Within DFT (r2SCAN), Na2BO2(OH) [#62] is found to have a total magnetic moment of 0.00 μB per formula unit. Within r2SCAN+U, Mn8PoO16 [#2] is found to have a total magnetic moment of 26.0 μB per formula unit. Within DFT (r2SCAN), MnPd4I [I4/mmm] (remark: the magnetic order is undecided) is found to have a total magnetic moment of 4.95 μB per formula unit. Within DFT (LDA), FeIr3 [#221] (remark: not the ground state) is found to have a total magnetic moment of 1.42 μB per formula unit. MgAgAs-type ErNiSb was studied in PBEsol+U+SOC (remark: other calculations of this phase find no net moment), where its total magnetic moment equals 2.86 μB per formula unit. Rb2Pb2O3 [#155] was studied in hybrid DFT (HSE06), where its total magnetic moment equals 0.00 μB per formula unit. Within DFT (r2SCAN), HfP2O7 [P-1] is found to have a total magnetic moment of 0.00 μB per formula unit. Within DFT (r2SCAN), SrAlSi [#194] is found to have a total magnetic moment of 0.00 μB per formula unit. Bi2PtO6 [Pca21] was studied in r2SCAN+rVV10, where its total magnetic moment equals 0.00 μB per formula unit. Within optB86b-vdW, PbHg2I6 [#1] is found to have a total magnetic moment of 0.00 μB per formula unit. Within DFT (PBE), TiIrCu [#107] is found to have a total magnetic moment of 0.00 μB per formula unit. Bi2Te [#164] was studied in DFT (r2SCAN), where its total magnetic moment equals 0.00 μB per formula unit. CuCoSe2 [#115] was studied in hybrid DFT (HSE06) (remark: not the ground state), where its total magnetic moment equals 2.70 μB per formula unit. Within r2SCAN+rVV10, MgIn2F4 [#139] is found to have a total magnetic moment of 0.00 μB per formula unit. AlNbMoO6 [#65] was studied in r2SCAN+rVV10, where its total magnetic moment equals 0.00 μB per formula unit. Within r2SCAN+rVV10, K2MnS3 [#63] is found to have a total magnetic moment of 0.00 μB per formula unit.